Computed values

compound  space group  system  theory  remark  result
ZnMnTa2O8  C2  -  r2SCAN+U  -  abs(m_spin) on Mn (SOC) 2.56 Bohr magnetons; total spin moment (SOC included) 3.00 μB per formula unit
LuCd2SbO6  R3  -  DFT-r2SCAN  -  formation energy relative to the convex hull 0.0 meV atom⁻¹; cohesive energy 4.69 eV per atom; crystallographic density D_x 7.98 g/cc; ΔH_f (incl. SOC) -2.078 eV per atom
TaMoC  P4/nmm  -  DFT-r2SCAN  -  plasma frequency along the a axis 6.2 eV; ω_p (E ∥ c) 5.7 eV
C5H6ClN3  P21/c  -  r2SCAN+rVV10  -  formation energy relative to the convex hull 259 meV atom⁻¹; cohesive energy 4.65 eV per atom; crystallographic density D_x 1.57 g/cc
intermetallic Mg2NiGa3  Cmcm  -  DFT-r2SCAN  -  C11 111 GPa; C12 64.5 GPa; C13 63.9 GPa; C22 176 GPa; C23 43.1 GPa; C33 156 GPa
KLiCdO2 (potassium lithium cadmium oxide)  P3m1  -  DFT-r2SCAN  -  hole conductivity effective mass (directional harmonic mean) 1.067 m_e
NiSi2  Fm-3m  -  DFT-PBEsol  -  lowest Γ-point phonon frequency excluding acoustic modes (imaginary reported as negative) 309.6 cm^-1; electron-phonon coupling strength λ 0.269; average distance an electron travels between collisions at room temperature 13.49 nm
SiSe2  I-42d  -  PET-OMAD-S (machine-learned potential)  -  modulus of rigidity (Hill average) 15.01 GPa; Hill-averaged Young's modulus 36.30 GPa; C11 40.26 GPa; C12 -2.00 GPa; C13 22.19 GPa; C33 42.19 GPa
fluorite-type thorium dioxide (110) covered by rhodium(111)  -  -  r2SCAN+rVV10  -  interfacial spacing d 2.39 Å
glassy SiYLaOxNy (Si:Y:La = 71:20:9, O:N = 68:32)  -  -  r2SCAN+rVV10  a learned potential made the glass  ε_∞ 3.34; static dielectric constant 10.6
Rb2CdPu3O12  P-1  -  r2SCAN+U  -  closest Pu–O contact distance 1.84 Å; closest Cd–O contact distance 2.23 Å; closest Rb–O contact distance 3.10 Å
CaIn(BO3)2  R-3  -  DFT-r2SCAN  -  lightness in the CIE L*a*b* color space 29; CIE 1976 a* coordinate 6; CIE 1976 b* coordinate 7; CIELAB chroma 9
Sc6Ge2SeS3  C2/m  -  DFT-r2SCAN  -  occupation n_3d per Sc atom 1.9; centroid of the occupied Sc 3d PDOS (E_F = 0) -3.06 eV; occupation n_4s per Ge atom 1.4; centroid of the occupied Ge 4s PDOS (E_F = 0) -8.67 eV; occupation n_4p per Ge atom 3.4; centroid of the occupied Ge 4p PDOS (E_F = 0) -2.12 eV
IrPTe(001) slab  P21/c  d_slab = 12.1 Å  DFT-PBEsol  -  surface EA 4.66 eV
SrHfO3 (strontium hafnium oxide)  Cmcm  -  r2SCAN shifted to the HSE06 gap  -  static refractive index n(0) 1.96; ε_inf 3.83; n at 589 nm 1.99; Δn(λ → ∞) 0.012; Δn at 589 nm 0.013; reciprocal dispersive power 44
CaAg5F8 (calcium silver fluoride)  I-4  -  DFT-r2SCAN  -  effective density of states in the valence band at room temperature 5.4e+20 cm⁻³; E(VB) − E(VB−1) in the spin channel of the valence-band maximum 0.02 eV; depth of the opposite-spin valence-band top below the VBM 0.07 eV
intermetallic YScMg6  P4/mmm  -  DFT-r2SCAN  -  shear modulus G 30.8 GPa; modulus of elasticity in tension 75.0 GPa; transverse contraction ratio 0.22; crystallographic density D_x 2.47 g/cc; K 44.1 GPa; universal anisotropy 2.0
FeBr3  P1  -  r2SCAN+U+rVV10  -  m_e* along a 3.0 m_e
intermetallic Ag2GaAl3  P21/m  -  DFT-r2SCAN  -  heat of formation 0.07 eV per atom
ilmenite TiSnO3  -  -  r2SCAN+rVV10  -  crystallographic density D_x 4.69 g/cc; cohesive energy 5.97 eV per atom
Ti3SnH (titanium tin hydride)  Pm-3m  -  DFT-r2SCAN  -  theoretical electronic band gap 0.00 eV
Cu2SnS2Te  Imm2  -  WC  without LO-TO splitting  highest Γ-point phonon frequency 321 cm^-1
InGaBP3  P63mc  -  DFT-HSE06  -  theoretical E_g^dir 0.698 eV; hole conductivity effective mass (directional harmonic mean) 0.301 m_e
Sr2AgWO6 (strontium silver tungsten oxide)  C2/m  -  DFT-HSE06  -  theoretical direct band gap 2.01 eV; theoretical electronic band gap E_g with SOC included 1.88 eV